First-principles data

Zn7Ga24O4N26 (Imm2), temperature: 300 by Boltzmann equation in r2SCAN => mean relative phonon linewidth at 300 K (r2SCAN) 0.4 %, relative coherence contribution to the lattice thermal conductivity at 300 K (BTE, r2SCAN) 1.91 %